orthorhombic Ir₂Ni [Pnma, No. 62] by MACE-MPA-0 (machine-learned potential) -> cell volume 161.8 Å³, number of atoms in the cell 12
Tc3Mn3Sn2 [Amm2] by r²SCAN -> cell volume 255.8 Å³, number of atoms in the cell 16
rhombohedral YAlN₂ [R-3m, No. 166] by PET-OMAD-S (machine-learned potential) -> cell volume (hexagonal axes) 134.8 Å³, number of formula units Z 3
tetragonal PbBr₂ (lead(II) bromide) [P4₂/mnm, No. 136] by HSE -> cell volume (Z = 2) 233.4 Å³
La2NiIrB2N2 [P-4m2] by r²SCAN -> cell volume (8 atoms) 108.1 Å³, volume per atom 13.51 Å³
cubic perovskite lead metastannate by GGA-PBE -> cell volume 70.10 Å³, number of formula units Z 1
tetragonal EuIr₄Rh₄Co₄ [I4/mmm, No. 139] by PBE+U -> cell volume 398.6 Å³, number of formula units Z 2
GeTe2 [I-42d] by HSEsol -> cell volume (Z = 4) 402.0 Å³, volume per atom 33.50 Å³
orthorhombic NaLuHf₂O₆ [Pmm2, No. 25] by GGA-PBEsol -> cell volume (Z = 1) 133.5 Å³
tetragonal UPd₂Si₂ [I4/mmm, No. 139] by GGA-PBE -> cell volume (10 atoms) 170.1 Å³, volume per atom 17.01 Å³
hexagonal BaRh₃B₂ [P6/mmm, No. 191] by SevenNet-0 (machine-learned potential) -> cell volume (Z = 1) 87.24 Å³, volume per atom 14.54 Å³
Sc2In2AlGa3O12 [R3] by GGA-PBE -> cell volume (hexagonal axes) 659.8 Å³, number of formula units Z 3
rhombohedral Sc₂Zr₂Ir₃ [R-3m, No. 166] by r²SCAN -> cell volume (hexagonal axes, 21 atoms) 404.5 Å³
Pb3Zn3S2Se4 [P4mm] by GGA-PBE -> cell volume (Z = 1) 300.5 Å³
trigonal SnSiGe₂ [P3m1, No. 156] by LDA -> cell volume 96.57 Å³, number of formula units Z 1
tetragonal Ru₃CuAl₂ [P4/mmm, No. 123] by optB86b-vdW -> cell volume 79.04 Å³, number of atoms in the cell 6